Simulation summary

r²SCAN predicts that Ti₂CH (space group P3m1) has a mass per unit volume of 4.41 g/cm³, an E_compound − E_competing phases of 12 meV/atom, a cohesive energy per atom of 5.62 eV per atom and a N(EF) of 0.52 per eV per atom.
r²SCAN predicts that Cr₂H₂F₃ (space group C2/c) has a mass per unit volume of 3.78 g/cm³, an E_compound − E_competing phases of 140 meV/atom, a cohesive energy per atom of 3.68 eV per atom and a N(EF) of 0.08 per eV per atom.
r²SCAN+U predicts that the sodium nickel iron oxide Na₂NiFe₂O₅ (space group P2/m) has a mass per unit volume of 4.76 g/cm³ and an E_compound − E_competing phases of 13 meV/atom.
r²SCAN+D4 gives AlSbI₆ (space group C2/m) a mass per unit volume of 4.32 g/cm³ and an E_compound − E_competing phases of 2 meV/atom. In the lab, AlSbI6 (monoclinic) shows a density of 4.39 g/cm³ (calculated from X-ray cell).
PBEsol predicts that InAl₂PAs₂ (space group I4̄m2) has a mass per unit volume of 4.093 g/cm³, a mean nearest-neighbour distance of 2.457 Å, a cell length a of 4.061 Å, a c-axis lattice parameter of 17.20 Å and a P-site bond length averaged over the 4 nearest neighbours of 2.411 Å.
r²SCAN predicts that the calcium iridium germanide Ca₂Ir₂Ge (space group C2/c) has a mass per unit volume of 8.60 g/cm³, a cohesive energy per atom of 5.17 eV per atom and a N(EF) of 0.18 per eV per atom.
r²SCAN predicts that the sodium lanthanum niobium oxide NaLaNb₂O₇ (space group I4̄m2) has a mass per unit volume of 4.73 g/cm³, an E_compound − E_competing phases of 53 meV/atom and a cohesive energy per atom of 6.49 eV per atom.
r²SCAN+rVV10 predicts that ThAsS (space group P4/nmm) has a mass per unit volume of 8.41 g/cm³, a cohesive energy per atom of 5.98 eV per atom and a N(EF) of 0.33 per eV per atom.